DFT results

| compound | space group | functional | remark | result |
|---|---|---|---|---|
| TaPd | P4/nmm, no. 129 | EAM (force field) | doubtful: it relaxed to a cell whose proportions differ from the given one's by over 8% | unit-cell volume 68.57 Å³; number of formula units Z 2 |
| AgZn2O(BO3) | P21/c | HSE06 hybrid DFT | - | unit-cell volume (Z = 4) 395.8 Å³ |
| Ga2NP | P-6m2, no. 187 | rev-vdW-DF2 | - | unit-cell volume (4 atoms) 81.09 Å³; volume per atom 20.27 Å³ |
| wurtzite AlN | P63mc | DFT-LDA | - | unit-cell volume 41.03 Å³; number of atoms in the cell 4; volume per atom 10.26 Å³ |
| CaTiPb2O6 | F-43m, no. 216 | DFT (PBEsol) | - | unit-cell volume 529.3 Å³; number of atoms in the cell 40 |
| Fe4Pd4Ni | I4/mmm, no. 139 | DFT (PBEsol) | - | unit-cell volume (18 atoms) 232.7 Å³ |
| CaMn2SnO6 | R3, no. 146 | HSE06 hybrid DFT | - | unit-cell volume (hexagonal axes) 348.0 Å³; number of atoms in the cell 30 |
| NbCo2Sb | Fm-3m, no. 225 | DFT-LDA | - | unit-cell volume 218.1 Å³; number of formula units Z 4 |